According to r²SCAN+rVV10, BaMnO<sub>3</sub> (barium manganite) (No. 186) has a unit cell volume (10 atoms) of 133.5 Å³.
According to SevenNet-0 (machine-learned potential), Na<sub>2</sub>GaAlO<sub>4</sub> (No. 7) has a cell volume V of 211.3 Å³ and a number of atoms in the cell of 16.